We ran hybrid DFT (HSE06) on InCa$_{3}$O (Pm-3m, cubic) and found that its volume of the unit cell (5 atoms) is 116.5 Å³ and its volume per atom is 23.29 Å³. We ran DFT (r2SCAN) on Cu$_{2}$BaB$_{2}$ (I4/mmm, tetragonal) and found that its cell volume is 162.5 Å³ and its number of atoms in the cell is 10. We ran DFT (r2SCAN) on Ti3NbCo2 (P4/mmm) and found that its conventional cell volume (6 atoms) is 86.38 Å³ and its volume per atom is 14.40 Å³. When MgHgS2 (P-4m2) is calculated with revPBE+D3(BJ), the conventional cell volume is 94.83 Å³, the number of formula units Z is 1 and the volume per atom is 23.71 Å³.